hexagonal Pb₂Pd₆Sc (P6̄2m) by HSE06 hybrid DFT -> volume of the conventional unit cell (9 atoms) 158.5 Å³, volume per atom 17.61 Å³
hexagonal diamond Si by r2SCAN meta-GGA -> volume of the conventional unit cell 80.65 Å³, number of atoms in the cell 4
monoclinic CrCoNd₂O₆ (P2₁/c) by r2SCAN meta-GGA -> volume of the conventional unit cell (Z = 2) 223.2 Å³
Li8GeO6 (P63cm) by r2SCAN meta-GGA -> volume of the conventional unit cell (Z = 2) 276.9 Å³
hexagonal ZrMg₁₅ (P6̄m2) by r2SCAN meta-GGA -> volume of the conventional unit cell 360.5 Å³, number of formula units Z 1, volume per atom 22.53 Å³
3R-WS2 (R3m) by r²SCAN+D3(BJ) -> volume of the conventional unit cell (hexagonal axes, Z = 3) 161.6 Å³
ZrTe2 (P-3m1) by DFT-LDA -> volume of the conventional unit cell (Z = 1) 83.04 Å³
cubic Co₄P₆N₁₂S (I4̄3m) by PET-OMat-S (machine-learned potential) (remark: not the ground state) -> volume of the conventional unit cell 553.7 Å³, number of atoms in the cell 46, volume per atom 12.04 Å³
monoclinic Ag₂PdBa₈ (C2/m) by r2SCAN meta-GGA -> volume of the conventional unit cell (22 atoms) 1120 Å³
LaRuGe3 (I4mm) by DFT (PBEsol) -> volume of the conventional unit cell 194.7 Å³, number of formula units Z 2, volume per atom 19.46 Å³
cubic Mn₂VSi (Fm3̄m) by DFT (PBEsol) -> volume of the conventional unit cell (16 atoms) 175.7 Å³
Bi4STe5 (Cm) by GFN1-xTB (tight binding) -> volume of the conventional unit cell (20 atoms) 576.2 Å³
trigonal MoTiN₂ (P3̄m1) by PET-OMat-S (machine-learned potential) -> volume of the conventional unit cell 39.67 Å³, number of atoms in the cell 4
orthorhombic AlNiMn₂ (Pmma) by DFT (PBE) -> volume of the conventional unit cell 95.28 Å³, number of atoms in the cell 8
YInO3 (P63cm) by DFT (PBEsol) -> volume of the conventional unit cell 416.1 Å³, number of atoms in the cell 30, volume per atom 13.87 Å³
CeFe2Al8 (Pbam) by r2SCAN meta-GGA -> volume of the conventional unit cell (44 atoms) 716.8 Å³, volume per atom 16.29 Å³
trigonal Mo₂AgYO₈ (P3̄m1) by HSE06 hybrid DFT -> volume of the conventional unit cell (12 atoms) 206.3 Å³
tetragonal Zr₄Hf₄Sc (I4/mmm) by r2SCAN meta-GGA -> volume of the conventional unit cell (18 atoms) 414.7 Å³, volume per atom 23.04 Å³
hexagonal Al₃Mg (P6₃/mmc) by DFT (PBEsol) -> volume of the conventional unit cell 140.4 Å³, number of formula units Z 2
tetragonal HgCa₂P₂ (I4/mmm) by PET-OMat-S (machine-learned potential) -> volume of the conventional unit cell 275.6 Å³, number of atoms in the cell 10
CaYB2O6 (R-3) by r2SCAN meta-GGA -> volume of the conventional unit cell (hexagonal axes) 369.7 Å³, number of formula units Z 3
Ba10MgMn6O24F2 (P1) by r²SCAN+U -> volume of the conventional unit cell (43 atoms) 746.5 Å³
monoclinic Ni₅Mg₃Bi₁₄As₂O₄₈ (P2) by r²SCAN+U -> volume of the conventional unit cell 879.8 Å³, number of atoms in the cell 72, volume per atom 12.22 Å³
HfZrCN (R3m) by r2SCAN meta-GGA -> volume of the conventional unit cell (hexagonal axes, Z = 3) 147.8 Å³, volume per atom 12.32 Å³